Computed values

Compound; Symmetry; System; Theory; Remark; Result
Ca2PtN2; I4/mmm, no. 139; at 300 kelvin; r²SCAN; -; "phonon frequency below which 50% of the heat is carried 60 cm^-1; phonon frequency below which 90% of the heat is carried 193 cm^-1"
Ni3IrAs4S4; P1; -; OFR2; -; volume 15 Å³/atom
Bi2AsS2; C2/m; at 300 K; r2SCAN+rVV10; -; "third-order anharmonic force in classically sampled thermal configurations as a percent of the harmonic force 18; four-phonon scattering as a percentage of all scattering of heat-carrying phonons 12; coherences' conductivity κC as a percentage of total lattice thermal conductivity 6"
AgCu4(AsO4)3; C2/c, no. 15; -; r²SCAN; -; cv at 298 K 0.482 kJ/(kg K)
Y3MgAgAu2Cd2; Amm2, no. 38; -; r²SCAN; -; "wavelength of the reflectance dip 720 nm; reflectance at the local minimum of the reflection spectrum 56 %"
LiB18N18; P-3m1; no spin; r2SCAN+D4; -; volume 9 Å³/atom
Ba3ScMo2O9; Cm, no. 8; -; r2SCAN+U; -; "per-atom electron population of the occupied O(2p) states 5.0; DOS-weighted average of E − E_VBM over occupied O 2p states -3.62 eV"
CaIr2ZnSi; P4/nmm; -; r²SCAN; -; "small-sphere absorption in water over the 400–700 nm range 16 μm²/μm³; small-sphere absorption in water over the 700–1350 nm range 4.3 μm²/μm³"
L12 VPt3(100); -; top layer half a plane of Pt, then VPt; r²SCAN; -; isotropic part of the surface stress tensor (positive for tension) 2.7 N/m
MgPd2; C2/m, no. 12; -; r²SCAN; -; "small-sphere absorption in water over the 400–700 nm range 19 μm²/μm³; small-sphere absorption in water over the 700–1350 nm range 5.6 μm²/μm³"
HfTa3C2; C2/m; -; rev-vdW-DF2; -; D(E) averaged from about 0.4 eV below to about 0.4 eV above EF 0.507 states/eV per atom
NiMnSe4; P2/m, no. 10; -; r2SCAN+rVV10; -; "ρλ along the worst axis 28.1 ×10⁻¹⁶ Ω m²; degree of spin polarization of the current 62 %"
FrAl5S8; C2/m, no. 12; -; r2SCAN shifted to the HSE06 gap; -; "index of refraction at 16° to the a-axis for a wavelength of 589 nm 2.46; refractive index at 589 nm for light polarized along b 2.50; refractive index (589 nm, 31° from c) 2.51"
LaTa5N4; P2_1/m, no. 11; -; r²SCAN; -; formation energy from the elements -1.2 eV/atom
La2Au3In5; Cmc2_1, no. 36; -; r²SCAN; -; density of electronic states at εF 0.42 per eV per atom
RbCd4P2As; R-3m, no. 166; (0001) in-plane biaxial strain of +1%; r²SCAN; -; calculated energy band gap 0.2 eV
ordered Sn0.75Ge0.25Te; R3m, no. 160; -; HSE06 + SOC; -; "Seebeck coefficient S of the undoped material at room temperature 70 μV/K; Seebeck coefficient S of the undoped material at 600 K 90 μV/K; Seebeck coefficient S of the undoped material at 900 K 101 μV/K"
La2RuIrP2O2; P-4m2, no. 115; neutral ruthenium antisite on the iridium site, supercell of 32 atoms; r2SCAN+rVV10; -; D(E) averaged from about 0.4 eV below to about 0.4 eV above EF 0.140 states/eV per atom
SrPdIn4; Cmcm, no. 63; V at infinite dilution; r²SCAN; "it replaces Pd; with a chemical potential of -1.14 eV for the replaced atom"; solution energy relative to the elemental solute 1.09 eV
KSbCl4; C2/m, no. 12; -; SevenNet-0+D3(BJ) (machine-learned potential); -; lowest optical phonon frequency at Γ (imaginary shown as negative) -116.5 cm^-1
PdSiSb; P21/c; -; r²SCAN; -; "elastic stiffness constant C44 82.8 GPa; elastic stiffness constant C55 85.4 GPa; elastic stiffness constant C66 29.8 GPa; elastic stiffness constant C15 6.0 GPa; elastic stiffness constant C25 -0.9 GPa; elastic stiffness constant C35 -5.6 GPa"
RbCrCl3; P-1, no. 2; -; r2SCAN+U+rVV10; -; "average on-site force constant of Rb 21 N/m; average on-site force constant of Cr 133 N/m; average on-site force constant of Cl 66 N/m"
Na2CoCuH6; P-3m1; -; r2SCAN shifted to the HSE06 gap; -; "refractive index n (λ → ∞) 2.07; optical dielectric constant 4.28; RI at 589 nm 2.28; static electronic birefringence 0.615; birefringence Δn at 589 nm 0.885; direct absorption edge (α = 1 μm⁻¹) 2.28 eV"
Ca2MgP2; Cmc2_1, no. 36; -; r²SCAN; -; "highest phonon frequency ω_max 407 cm^-1; highest Γ-point LO phonon wavenumber 407 cm^-1; DOS-weighted average phonon frequency ωav 213 cm^-1; Debye temperature from the mean phonon frequency 409 K; largest frequency gap in the phonon band structure 0 cm^-1; zero-point energy (ZPE) 39.6 meV per atom"
IrPtZn6; Fmmm, no. 69; -; r²SCAN; -; "interband part of Im ε(ω) at a photon energy of 3 eV 12; interband part of Im ε(ω) at a photon energy of 5 eV 9.4"
Ca2Pd6Sb; C2/m, no. 12; -; r²SCAN; -; "Re(ε) at 633 nm -5.3; imaginary relative permittivity (2nk) at 633 nm 15"
CaIr2Ge2; I4/mmm, no. 139; p-type carriers; r2SCAN + SOC; The undoped crystal's own electrons and holes change the coefficient by 10 μV/K or more up to 10²¹ per cm³ at 300 K, up to 10²¹ at 600 K and up to 10²¹ at 900 K, and the second set's often at heavier doping and lower temperature too. Those values, of which some even have their sign reversed, hang on the overlap, and on giving electrons and holes the same relaxation time; "Seebeck coefficient α for a doping density of 1e+18/cm³ at 600 K -1 μV/K; Seebeck coefficient α for a doping density of 1e+19/cm³ at 600 K -1 μV/K; Seebeck coefficient α for a doping density of 1e+20/cm³ at 600 K -2 μV/K; Seebeck coefficient α for a doping density of 1e+21/cm³ at 600 K -2 μV/K"
Ba2ZnPtO6; Fm-3m, no. 225; -; r²SCAN; -; "unscreened intraband plasma energy 1.20 eV; lowest plasmon energy 0.62 eV; photon-energy span of the clear window above the plasmon 0.00 eV; fraction of incident sunlight absorbed by an opaque specimen 78 %; luminous transmittance T_lum for a 10 nm thin film 83 %; mean ε2 over 800–2500 nm (interband only, no Drude term) 4.5"
Sb3SeI4Cl3; P3m1, no. 156; -; r2SCAN+rVV10; -; "average QTAIM atomic volume of Sb 21.7 Å^3; average QTAIM atomic volume of Se 35.8 Å^3; average QTAIM atomic volume of I 45.9 Å^3; average QTAIM atomic volume of Cl 34.1 Å^3"
Ca2PdSi; Amm2, no. 38; -; r²SCAN; -; ρλ along the worst axis 54.6 ×10⁻¹⁶ Ω m²
Cs4Er2InGaBr12; P-1, no. 2; -; r2SCAN+rVV10; -; "density 4.42 g/cm³; formation energy ΔEcp relative to the most competing phases 42 meV per atom"
C10H10AgF6N4PS; P2_12_12, no. 18; -; r2SCAN+rVV10; -; "hole DOS mass mdh 8.9 m_e; effective DOS Nv (T = 300 K) 6.6e+20 cm⁻³; energy separation between the two highest valence bands 0.00 eV"